Computed values

Zn3SeS2 (space group No. 9) was studied in Boltzmann equation in r²SCAN, where its ratio of the lattice thermal conductivity in r2SCAN at 300 K in the best direction to that in the worst equals 1.16, its lattice thermal conductivity in r2SCAN at 300 K in the worst direction equals 16.58 W/(m K), its mean width of the phonons, as a share of their frequency, in r2SCAN at 300 K equals 1.5 % and its mean lattice thermal conductivity at 300 K by the Boltzmann equation in r2SCAN equals 17.89 W/(m K).